Simulation summary

| crystal | symmetry | theory | conventional cell volume (24 atoms) [Å³] | volume per atom [Å³] |
|---|---|---|---|---|
| ZrTa3Ge2 | Fmm2 | PET-OMAD-S (machine-learned potential) | 411.7 | 17.15 |